Cr2 Cs2 Se6 U1 (C2/m, #12) (at 300 kelvin) was studied in r2SCAN+rVV10, where its lattice thermal conductivity κL in the a direction equals 1.7 W/m·K, its lattice thermal conductivity along the b axis equals 1.5 W/m·K and its lattice part of the thermal conductivity along c equals 0.90 W/m·K.
Within r2SCAN+rVV10, Ba3In2P4 (Pnnm) (at 600 K) is found to have a lattice thermal conductivity κL in the a direction of 1.1 W/m·K, a lattice thermal conductivity along the b axis of 1.2 W/m·K and a lattice part of the thermal conductivity along c of 2.2 W/m·K.
Within r²SCAN, Ba2Nb2O7 (Cmc21) (at 600 K) is found to have a phonon thermal conductivity (κph) of 1.7 W/m·K, an isotope-pure lattice thermal conductivity (LTC) of 1.7 W/m·K, a phonon thermal conductivity for a grain size of 100 nm of 1.6 W/m·K, a lattice heat diffusivity of 0.65 mm²/s, a CV/V of 2.58 MJ/(m³ K) and a heat-capacity-weighted phonon–phonon linewidth in per cent of frequency of 7.4.
C15 TiCo2 (Fd-3m, #227) (at 600 kelvin) was studied in r²SCAN (remark: metallic, and in good metals electrons carry most of the heat; the lattice part leaves out scattering by electrons, so may be too high), where its phonon thermal conductivity (κph) equals 6.0 W/m·K, its isotope-pure lattice thermal conductivity (LTC) equals 6.0 W/m·K, its phonon thermal conductivity for a grain size of 100 nm equals 5.2 W/m·K, its lattice heat diffusivity equals 1.8 mm²/s, its CV/V equals 3.26 MJ/(m³ K) and its heat-capacity-weighted phonon–phonon linewidth in per cent of frequency equals 1.9.
Within r²SCAN, Ba2 In1 O6 Sb1 (Fm-3m, #225) (at 300 kelvin) is found to have a phonon thermal conductivity (κph) of 5.2 W/m·K, an isotope-pure lattice thermal conductivity (LTC) of 5.2 W/m·K, a phonon thermal conductivity for a grain size of 100 nm of 4.1 W/m·K, a lattice heat diffusivity of 2.2 mm²/s, a CV/V of 2.40 MJ/(m³ K) and a heat-capacity-weighted phonon–phonon linewidth in per cent of frequency of 2.7.
Within r²SCAN, Fe2AlB2 (Cmmm) (at 600 K) (remark: metallic, and in good metals electrons carry most of the heat; by PBEsol, their part is 23 W/(m K) at 300 K; the lattice part leaves out scattering by electrons, so may be too high) is found to have a lattice thermal conductivity κL in the a direction of 24 W/m·K, a lattice thermal conductivity along the b axis of 13 W/m·K and a lattice part of the thermal conductivity along c of 21 W/m·K.
Pr1 S6 Tb1 Yb2 (P2_1/m, #11) (at 600 kelvin) was studied in r2SCAN+rVV10, where its phonon thermal conductivity (κph) equals 2.2 W/m·K, its isotope-pure lattice thermal conductivity (LTC) equals 2.2 W/m·K, its phonon thermal conductivity for a grain size of 100 nm equals 1.6 W/m·K, its lattice heat diffusivity equals 1.2 mm²/s, its CV/V equals 1.76 MJ/(m³ K) and its heat-capacity-weighted phonon–phonon linewidth in per cent of frequency equals 2.7.
In2 O6 W1 (P4_2/mnm, #136) (at 300 kelvin) was studied in r²SCAN, where its lattice thermal conductivity κL in the a direction equals 12 W/m·K, its lattice thermal conductivity along the b axis equals 12 W/m·K and its lattice part of the thermal conductivity along c equals 12 W/m·K.
Within r²SCAN, Bi4 Ni4 Zr3 (I-42m, #121) (at 300 kelvin) is found to have a lattice thermal conductivity κL in the a direction of 6.3 W/m·K, a lattice thermal conductivity along the b axis of 6.3 W/m·K and a lattice part of the thermal conductivity along c of 6.3 W/m·K.
Cu1 La1 Se2 (P2_1/c, #14) (at 300 kelvin) was studied in r2SCAN+rVV10, where its phonon thermal conductivity (κph) equals 0.82 W/m·K, its isotope-pure lattice thermal conductivity (LTC) equals 0.82 W/m·K, its phonon thermal conductivity for a grain size of 100 nm equals 0.73 W/m·K, its lattice heat diffusivity equals 0.48 mm²/s, its CV/V equals 1.70 MJ/(m³ K) and its heat-capacity-weighted phonon–phonon linewidth in per cent of frequency equals 6.7.
SrNiTeO6 (P312) (at 300 K) was studied in r2SCAN+U, where its lattice thermal conductivity κL in the a direction equals 13 W/m·K, its lattice thermal conductivity along the b axis equals 13 W/m·K and its lattice part of the thermal conductivity along c equals 6.0 W/m·K.
BiMn(BO3)2 (P-1) (at 300 K) was studied in r2SCAN+U, where its lattice thermal conductivity κL in the a direction equals 4.7 W/m·K, its lattice thermal conductivity along the b axis equals 4.4 W/m·K and its lattice part of the thermal conductivity along c equals 4.1 W/m·K.
β-YbBO3 (at 300 kelvin) was studied in r²SCAN, where its lattice thermal conductivity κL in the a direction equals 5.1 W/m·K, its lattice thermal conductivity along the b axis equals 5.1 W/m·K and its lattice part of the thermal conductivity along c equals 7.3 W/m·K.
Within r2SCAN+U, O8 Si2 V3 (Pc, #7) (at 600 kelvin) is found to have a phonon thermal conductivity (κph) of 7.0 W/m·K, an isotope-pure lattice thermal conductivity (LTC) of 7.0 W/m·K, a phonon thermal conductivity for a grain size of 100 nm of 5.0 W/m·K, a lattice heat diffusivity of 1.9 mm²/s, a CV/V of 3.63 MJ/(m³ K) and a heat-capacity-weighted phonon–phonon linewidth in per cent of frequency of 2.3.
Within r2SCAN+rVV10, Sb1 Se3 Y1 (P2_1/m, #11) (at 300 kelvin) is found to have a phonon thermal conductivity (κph) of 3.2 W/m·K, an isotope-pure lattice thermal conductivity (LTC) of 3.2 W/m·K, a phonon thermal conductivity for a grain size of 100 nm of 2.0 W/m·K, a lattice heat diffusivity of 2.2 mm²/s, a CV/V of 1.41 MJ/(m³ K) and a heat-capacity-weighted phonon–phonon linewidth in per cent of frequency of 1.4.
Within r2SCAN+rVV10, Bi4 S3 Se3 (Pmc2_1, #26) (at 300 kelvin) is found to have a lattice thermal conductivity κL in the a direction of 1.7 W/m·K.
Chevrel-phase Mo3Se4 (at 300 kelvin) was studied in r²SCAN (remark: metallic, and in good metals electrons carry most of the heat; the lattice part leaves out scattering by electrons, so may be too high), where its lattice thermal conductivity κL in the a direction equals 3.5 W/m·K, its lattice thermal conductivity along the b axis equals 3.5 W/m·K and its lattice part of the thermal conductivity along c equals 3.9 W/m·K.
Cs2 S10 Sb2 Sn3 (P2_1/c, #14) (at 300 kelvin) was studied in r2SCAN+rVV10, where its phonon thermal conductivity (κph) equals 0.62 W/m·K, its isotope-pure lattice thermal conductivity (LTC) equals 0.62 W/m·K, its phonon thermal conductivity for a grain size of 100 nm equals 0.51 W/m·K, its lattice heat diffusivity equals 0.47 mm²/s, its CV/V equals 1.32 MJ/(m³ K) and its heat-capacity-weighted phonon–phonon linewidth in per cent of frequency equals 4.0.
Within r²SCAN, Na2 O12 P4 Sr1 (P4/nbm, #125) (at 600 kelvin) is found to have a lattice thermal conductivity κL in the a direction of 1.3 W/m·K, a lattice thermal conductivity along the b axis of 1.3 W/m·K and a lattice part of the thermal conductivity along c of 1.3 W/m·K.
Within r2SCAN+rVV10, Gd2 S2 Te1 (P-3m1, #164) (at 300 kelvin) is found to have a phonon thermal conductivity (κph) of 3.7 W/m·K, an isotope-pure lattice thermal conductivity (LTC) of 3.8 W/m·K, a phonon thermal conductivity for a grain size of 100 nm of 2.6 W/m·K, a lattice heat diffusivity of 2.6 mm²/s, a CV/V of 1.45 MJ/(m³ K) and a heat-capacity-weighted phonon–phonon linewidth in per cent of frequency of 1.5.
Within r²SCAN, SrGa2SnO6 (R-3) (at 600 K) is found to have a phonon thermal conductivity (κph) of 3.1 W/m·K, an isotope-pure lattice thermal conductivity (LTC) of 3.1 W/m·K, a phonon thermal conductivity for a grain size of 100 nm of 2.5 W/m·K, a lattice heat diffusivity of 1.1 mm²/s, a CV/V of 2.77 MJ/(m³ K) and a heat-capacity-weighted phonon–phonon linewidth in per cent of frequency of 5.4.
Ca2PtRhO6 (C2/m) (at 300 K) was studied in r²SCAN, where its lattice thermal conductivity κL in the a direction equals 11 W/m·K, its lattice thermal conductivity along the b axis equals 34 W/m·K and its lattice part of the thermal conductivity along c equals 15 W/m·K.
Al2 Cu1 O4 (I4_1/amd, #141) (at 600 kelvin) was studied in r²SCAN, where its phonon thermal conductivity (κph) equals 3.5 W/m·K, its isotope-pure lattice thermal conductivity (LTC) equals 3.5 W/m·K, its phonon thermal conductivity for a grain size of 100 nm equals 3.2 W/m·K, its lattice heat diffusivity equals 0.86 mm²/s, its CV/V equals 4.01 MJ/(m³ K) and its heat-capacity-weighted phonon–phonon linewidth in per cent of frequency equals 5.7.
Within r²SCAN, matlockite-type SmOCl (at 600 kelvin) is found to have a phonon thermal conductivity (κph) of 2.9 W/m·K, an isotope-pure lattice thermal conductivity (LTC) of 2.9 W/m·K, a phonon thermal conductivity for a grain size of 100 nm of 2.6 W/m·K, a lattice heat diffusivity of 1.3 mm²/s, a CV/V of 2.23 MJ/(m³ K) and a heat-capacity-weighted phonon–phonon linewidth in per cent of frequency of 4.8.